Computed values

Mg2ZnMnO4 [I-42m] by r2SCAN+U -> average phonon frequency of the Mg atoms 356 cm⁻¹, average phonon frequency of the Zn atoms 183 cm⁻¹, average phonon frequency of the Mn atoms 201 cm⁻¹, average phonon frequency of the O atoms 440 cm⁻¹
AuGaSe2 [I-42m, no. 121] by r2SCAN+rVV10 -> average phonon frequency of the Au atoms 83 cm⁻¹, average phonon frequency of the Ga atoms 154 cm⁻¹, average phonon frequency of the Se atoms 157 cm⁻¹
gold(II) sulfate (AuSO4) [P-1, no. 2] by r2SCAN+rVV10 -> average phonon frequency of the Au atoms 112 cm⁻¹, average phonon frequency of the S atoms 648 cm⁻¹, average phonon frequency of the O atoms 516 cm⁻¹
Na2HPO4·H2O [P-1, no. 2] by r²SCAN -> average phonon frequency of the Na atoms 187 cm⁻¹, average phonon frequency of the H atoms 1688 cm⁻¹, average phonon frequency of the P atoms 628 cm⁻¹, average phonon frequency of the O atoms 464 cm⁻¹
AlCrS3 [Pnma, no. 62] by r²SCAN -> average phonon frequency of the Al atoms 335 cm⁻¹, average phonon frequency of the Cr atoms 232 cm⁻¹, average phonon frequency of the S atoms 269 cm⁻¹
AuVS2 [P6_3/mmc, no. 194] by r²SCAN -> mean vibrational frequency 255 cm⁻¹, Debye temperature from the mean phonon frequency 489 K, largest frequency gap in the phonon band structure 0 cm⁻¹, phonon zero-point energy E_ZP 47.4 meV atom⁻¹, constant-volume specific heat capacity at 298 K 0.275 J g⁻¹ K⁻¹
α-lanthanum scandium borate by r²SCAN -> average phonon frequency of the La atoms 118 cm⁻¹, average phonon frequency of the Sc atoms 285 cm⁻¹, average phonon frequency of the B atoms 894 cm⁻¹, average phonon frequency of the O atoms 489 cm⁻¹
CrSi2-type niobium digermanide by r²SCAN -> average phonon frequency of the Nb atoms 185 cm⁻¹, average phonon frequency of the Ge atoms 173 cm⁻¹
Mn2TiSe4 [Cm] by r²SCAN -> average phonon frequency of the Mn atoms 136 cm⁻¹, average phonon frequency of the Ti atoms 173 cm⁻¹, average phonon frequency of the Se atoms 138 cm⁻¹
Na2CdTeS [P3m1, no. 156] by r2SCAN+rVV10 -> average phonon frequency of the Na atoms 156 cm⁻¹, average phonon frequency of the Cd atoms 95 cm⁻¹, average phonon frequency of the Te atoms 94 cm⁻¹, average phonon frequency of the S atoms 202 cm⁻¹
CaScAlSiO6 [P2_1/c, no. 14] by r²SCAN -> average phonon frequency of the Ca atoms 206 cm⁻¹, average phonon frequency of the Sc atoms 301 cm⁻¹, average phonon frequency of the Al atoms 484 cm⁻¹, average phonon frequency of the Si atoms 587 cm⁻¹, average phonon frequency of the O atoms 486 cm⁻¹
ordered Sn0.25Ge0.75 [P-4m2, no. 115] by r²SCAN -> mean vibrational frequency 168 cm⁻¹, Debye temperature from the mean phonon frequency 322 K, largest frequency gap in the phonon band structure 0 cm⁻¹, phonon zero-point energy E_ZP 31.2 meV atom⁻¹, constant-volume specific heat capacity at 298 K 0.278 J g⁻¹ K⁻¹
MgZn4S5 [P3m1] by r²SCAN -> average phonon frequency of the Mg atoms 279 cm⁻¹, average phonon frequency of the Zn atoms 148 cm⁻¹, average phonon frequency of the S atoms 265 cm⁻¹
pseudowollastonite-type barium germanate [C2/c, no. 15] by r²SCAN -> average phonon frequency of the Ba atoms 101 cm⁻¹, average phonon frequency of the Ge atoms 293 cm⁻¹, average phonon frequency of the O atoms 420 cm⁻¹
Ag6SnF12 [R-3] by r²SCAN -> mean vibrational frequency 188 cm⁻¹, Debye temperature from the mean phonon frequency 361 K, largest frequency gap in the phonon band structure 72 cm⁻¹, phonon zero-point energy E_ZP 35.0 meV atom⁻¹, constant-volume specific heat capacity at 298 K 0.434 J g⁻¹ K⁻¹
CuMg2Co3O8 [R3m] by r2SCAN+U -> mean vibrational frequency 424 cm⁻¹, Debye temperature from the mean phonon frequency 813 K, largest frequency gap in the phonon band structure 12 cm⁻¹, phonon zero-point energy E_ZP 78.8 meV atom⁻¹, constant-volume specific heat capacity at 298 K 0.589 J g⁻¹ K⁻¹
BaSrTeSe [R3m] by r2SCAN+rVV10 -> average phonon frequency of the Ba atoms 87 cm⁻¹, average phonon frequency of the Sr atoms 107 cm⁻¹, average phonon frequency of the Te atoms 90 cm⁻¹, average phonon frequency of the Se atoms 110 cm⁻¹
CsCu2ICl2 [P2_1/m, no. 11] by r2SCAN+rVV10 -> average phonon frequency of the Cs atoms 57 cm⁻¹, average phonon frequency of the Cu atoms 98 cm⁻¹, average phonon frequency of the I atoms 86 cm⁻¹, average phonon frequency of the Cl atoms 157 cm⁻¹
HoMoB4 [Pbam, no. 55] by r²SCAN -> average phonon frequency of the Ho atoms 138 cm⁻¹, average phonon frequency of the Mo atoms 252 cm⁻¹, average phonon frequency of the B atoms 612 cm⁻¹
Ag2GaAlO4 [I-4, no. 82] by r²SCAN -> average phonon frequency of the Ag atoms 73 cm⁻¹, average phonon frequency of the Ga atoms 246 cm⁻¹, average phonon frequency of the Al atoms 465 cm⁻¹, average phonon frequency of the O atoms 453 cm⁻¹
zirconium disilicide (ZrSi2) [Pnma, no. 62] by r²SCAN -> average phonon frequency of the Zr atoms 185 cm⁻¹, average phonon frequency of the Si atoms 287 cm⁻¹
Cu2MgSiTe4 [I-42m] by r2SCAN+rVV10 -> average phonon frequency of the Cu atoms 125 cm⁻¹, average phonon frequency of the Mg atoms 225 cm⁻¹, average phonon frequency of the Si atoms 313 cm⁻¹, average phonon frequency of the Te atoms 113 cm⁻¹
Ag(O2)F [C2221] by r²SCAN -> average phonon frequency of the Ag atoms 94 cm⁻¹, average phonon frequency of the O atoms 371 cm⁻¹, average phonon frequency of the F atoms 219 cm⁻¹
Zr5Ge3 [P6_3/mcm, no. 193] by r²SCAN -> average phonon frequency of the Zr atoms 167 cm⁻¹, average phonon frequency of the Ge atoms 179 cm⁻¹